{"formula": "Cu₃Sc₂Ca", "sg": "P4/mmm", "xc": "r²SCAN", "CIELAB lightness L*": 73, "CIELAB a*": 7, "b* coordinate in CIELAB colour space": 14, "C* (CIELAB color)": 16}
{"formula": "Au2InSn3", "sg": "Ibam", "xc": "r²SCAN", "ratio of absorption cross-section to particle volume for a small sphere suspended in water at wavelengths of 400 to 700 nm [μm²/μm³]": 13, "ratio of absorption cross-section to particle volume for a small sphere suspended in water at wavelengths of 700 to 1350 nm [μm²/μm³]": 2.4}
{"formula": "AlSbO₄", "sg": "I4₁md", "case": "start: r²SCAN", "xc": "GW (G₀W₀@r2SCAN)", "theoretical E_gap [eV]": 4.3}
{"formula": "AlGa₂Ni₂", "sg": "P3̄m1", "case": "+0.5% equibiaxial strain in (0001)", "xc": "SOGGA", "density of states within about 0.2 eV of the Fermi energy [states/eV per atom]": 0.274, "E(ε) − E(0) [meV/atom]": 0.570, "mean in-plane normal stress in the tension-positive convention [GPa]": 1.602}
{"formula": "P6/mmm TiB2(0001) on P63/mmc Mg(0001)", "xc": "r2SCAN+rVV10", "separation work [J/m²]": 3.93, "d_min (film–substrate) [Å]": 2.40, "Φ(TiB₂) − Φ(Mg) [eV]": 2.39}
{"formula": "CaLa2Cu3", "sg": "P4/mmm", "xc": "r²SCAN", "interband part of Im ε(ω) at a photon energy of 0.5 eV": 57, "interband part of Im ε(ω) at a photon energy of 0.75 eV": 41, "interband part of Im ε(ω) at a photon energy of 1 eV": 33, "interband part of Im ε(ω) at a photon energy of 1.25 eV": 18, "interband part of Im ε(ω) at a photon energy of 1.5 eV": 13, "interband part of Im ε(ω) at a photon energy of 2 eV": 11}
{"formula": "Al₄N₂PAs", "sg": "R3m", "case": "+1.2% equibiaxial strain in (112̄0)", "xc": "r²SCAN", "volume per atom [Å^3/atom]": 16}
{"formula": "GaP₃O₉", "sg": "Cc", "xc": "r²SCAN", "2p-projected electron count per O site in the occupied bands": 5.0, "mean energy of the filled oxygen 2p states measured from the valence band edge [eV]": -2.90}
{"formula": "RuV₃", "sg": "Fm3̄m", "xc": "r²SCAN", "unscreened Drude ħω_p [eV]": 5.90, "ħω of the lowest plasmon [eV]": 10.65, "−ε1/ε2 at 633 nm": 0.11, "solar absorptance αs (opaque) [%]": 33, "visible light transmission (VLT) through a 10 nm film [%]": 13, "avg. Im ε_inter for λ from 800 to 2500 nm": 60}
{"formula": "C12H8CoN4", "sg": "C2/c", "xc": "r2SCAN+rVV10", "total magnetic moment per atom [μ_B/atom]": 0.0}
{"formula": "AuAgSiSe₃", "sg": "Cc", "xc": "r²SCAN", "compression modulus [GPa]": 21}
{"formula": "BaSrCo2O6", "sg": "P4/mmm", "case": "started as P4/m", "xc": "AM05", "total magnetic moment per atom [μ_B/atom]": 0.5}
{"formula": "BaCaCdSe3", "sg": "Cmcm", "case": "on the lattice of BaCaCdS3", "xc": "GGA-PBEsol", "theoretical E_gap [eV]": 1.6}
{"formula": "pyrochlore Sc₂Si₂O₇", "sg": "Fd3̄m", "xc": "rigid-ion Morse (force field)", "lowest q = 0 optical phonon frequency ν_opt (minus sign if imaginary) [cm-1]": -82.60}
{"formula": "TiNi₂O₄", "sg": "Fd3̄m", "xc": "MACE-MPA-0 (machine-learned potential)", "volume per atom [Å^3/atom]": 11}
{"formula": "Ca3Ni2Pd6Pt", "sg": "R-3m", "xc": "r²SCAN", "highest spin moment in any atom-centred sphere [μ_B]": 0.75}